DFT results

Task: estimate the r2SCAN result for LuMnAsSe in No. 59.
Answer: cell volume per atom 21.9 Å3/atom

Task: estimate the PBEsol+DMFT at 600 K result for BaRu2O6 in P-31m (double counting: following, kelvin: 600).
Answer: relative DMFT spectral weight of the magnetic ions at the poorer gap edge (taken as 0 for no gap or a gap set by a wide band) 0.0 %

Task: estimate the r2SCAN+U result for CrMoO3F3 in R3.
Answer: mass density 4.09 g/cc

Q: What does LDA give for MgZnSe₂ in No. 156?
A: The lowest q = 0 optical phonon frequency ν_opt (minus sign if imaginary) is 51.26 cm⁻¹.